Simulation summary

Within PBEsol+DMFT, FeCo₈ [I4/mmm] is found to have an electronic specific-heat coefficient γ of 104.40 mJ/(mol K²).

Within PBEsol+DMFT, Ni₄FeAl₅ [P4/mmm] is found to have an electronic specific-heat coefficient γ of 12.99 mJ/(mol K²).

TaOsFeZn [Imm2] was studied in PBEsol+DMFT, where its electronic specific-heat coefficient γ equals 18.728 mJ/(mol K²).

Ti₅V [P-62m] was studied in PBEsol+DMFT, where its electronic specific-heat coefficient γ equals 30.858 mJ/(mol K²).

TiPtSe3Te [P3m1] (on the lattice of HfPtSe3Te) was studied in PBEsol+DMFT, where its electronic specific-heat coefficient γ equals 5.538 mJ/(mol K²).

Within PBEsol+DMFT, CoPt₆In [P4/mmm] (remark: not the ground state) is found to have an electronic specific-heat coefficient γ of 57.080 mJ/(mol K²).

Within PBEsol+DMFT, TiWSi₄ [P4/nmm] is found to have an electronic specific-heat coefficient γ of 5.742 mJ/(mol K²).

Within PBEsol+DMFT, VNb₂CN₂ [I4/mmm] (on the lattice of TiNb2CN2) is found to have an electronic specific-heat coefficient γ of 9.876 mJ/(mol K²).